## SrMg2WN4 (Pmn21)
r2SCAN meta-GGA results
mean Bader basin volume (Sr): 17.7 Å³
mean Bader basin volume (Mg): 5.6 Å³
mean Bader basin volume (W): 12.3 Å³
mean Bader basin volume (N): 19.1 Å³